At the PBEsol level, rock-salt indium nitride shows a volume of the unit cell of 100.6 Å³ and a number of formula units Z of 4.
At the PBE+D4 level, rhombohedral MgZnO₂ (R3m, No. 160) shows a volume of the unit cell (hexagonal axes) of 147.1 Å³ and a number of atoms in the cell of 12.
At the PBEsol level, orthorhombic TiVO₄ (Pmc2₁, No. 26) shows a volume of the unit cell (12 atoms) of 130.3 Å³ and a volume per atom of 10.86 Å³.
At the HSE06 level, rhombohedral CdZn₃STe₃ (R3m, No. 160) shows a volume of the unit cell (hexagonal axes) of 672.2 Å³, a number of formula units Z of 3 and a volume per atom of 28.01 Å³.
According to PET-MAD-S 1.6 (machine-learned potential), hexagonal Be₃La₂P₄ (P6̄m2, No. 187) has a volume of the unit cell (9 atoms) of 200.9 Å³ and a volume per atom of 22.32 Å³.
According to SG4, MgScRhPt (F-43m) has a volume of the unit cell of 252.6 Å³ and a number of atoms in the cell of 16.
At the r²SCAN level, rhombohedral ScTiH₃ (R3m, No. 160) shows a volume of the unit cell (hexagonal axes) of 142.1 Å³, a number of formula units Z of 3 and a volume per atom of 9.470 Å³.
At the r²SCAN+rVV10 level, orthorhombic carbon dioxide (Cmce, No. 64) shows a volume of the unit cell (Z = 4) of 161.8 Å³ and a volume per atom of 13.48 Å³.
According to PET-OMAD-S (machine-learned potential), trigonal Pt₈Ag (P3̄1m, No. 162) has a volume of the unit cell (Z = 1) of 136.1 Å³.
At the MS2 level, tetragonal GaBAs₂ (P4̄m2, No. 115) shows a volume of the unit cell (Z = 1) of 71.09 Å³.
According to r²SCAN, orthorhombic V₂Ni (Fmmm, No. 69) has a volume of the unit cell (Z = 4) of 145.6 Å³.
According to PBEsol, orpiment (arsenic trisulfide) has a volume of the unit cell (Z = 4) of 444.0 Å³ and a volume per atom of 22.20 Å³.
At the PET-MAD-S 1.6 (machine-learned potential) level, SnBi3AsS7 (Cm) shows a volume of the unit cell (Z = 2) of 624.0 Å³.
According to LDA, β-Ge3N4 (P63/m) has a volume of the unit cell of 166.5 Å³ and a number of formula units Z of 2.
At the r²SCAN+rVV10 level, monoclinic K₆AuI₅ (C2/m, No. 12) shows a volume of the unit cell of 1003 Å³ and a number of atoms in the cell of 24.
According to PBE, orthorhombic Ba₂SrTi₃O₉ (Pmm2, No. 25) has a volume of the unit cell (Z = 1) of 194.9 Å³ and a volume per atom of 13.00 Å³.
At the r²SCAN level, hexagonal Hf₅AgSn₃ (P6₃/mcm, No. 193) shows a volume of the unit cell of 378.2 Å³ and a number of formula units Z of 2.
According to LDA, hexagonal IrRhZn₄Si₂ (P6̄m2, No. 187) has a volume of the unit cell of 112.2 Å³ and a number of formula units Z of 1.
At the r²SCAN+U level, rhombohedral cadmium titanate shows a volume of the unit cell (hexagonal axes, Z = 6) of 355.5 Å³.
According to rSCAN, monoclinic Hg₂Be₃Se₃Te₂ (Cm, No. 8) has a volume of the unit cell of 473.7 Å³ and a number of atoms in the cell of 20.
According to HSE06, anti-K2NiF4-type Ba₄Bi₂O has a volume of the unit cell (14 atoms) of 523.2 Å³.
At the PBE level, cubic SmCo₄Sb₁₂ (Im3̄, No. 204) shows a volume of the unit cell (34 atoms) of 780.3 Å³ and a volume per atom of 22.95 Å³.
At the MACE-MPA-0 (machine-learned potential) level, AuGaGeSe4 (I-4) shows a volume of the unit cell of 362.4 Å³, a number of atoms in the cell of 14 and a volume per atom of 25.89 Å³.
According to HSE12s+SOC, hexagonal tungsten trisulfide (P6/mmm, No. 191) has a volume of the unit cell (12 atoms) of 324.7 Å³.